r2SCAN+rVV10 run on Ac2OsIrI in P-6m2 finished: volume of the conventional unit cell = 154.6 Å³, number of atoms in the cell = 5
r2SCAN+U run on MgMn₂(PO₄)₂ in #2 finished: cell volume = 157.0 Å³, number of atoms in the cell = 13, volume per atom = 12.08 Å³